## La2SSeH2 (#164)
mBEEF results
cell volume per atom: 19 Å^3/atom

## Tl(NH3)2F (#15)
r2SCAN+rVV10 shifted to the HSE06 gap results
direct-transition absorption onset at α = 1 × 10⁴ cm⁻¹: 4.36 eV
theoretical absorption onset relative to the band gap: 0.22 eV
direct-transition absorption onset at α = 10 × 10⁴ cm⁻¹: 4.84 eV
direct-transition absorption coefficient α(589 nm): 0.00 per μm
theoretical maximum power conversion efficiency of a 0.5 μm thick solar cell from direct absorption: 0.0 %

## Ti6Co5Zn (#71)
r²SCAN results
avg. Bader charge (Ti): 1.30 e
avg. Bader charge (Co): -1.35 e
avg. Bader charge (Zn): -1.00 e

## Al2SeS2 (#9)
PET-MAD-S 1.6 (machine-learned potential) results
bulk modulus: 35 GPa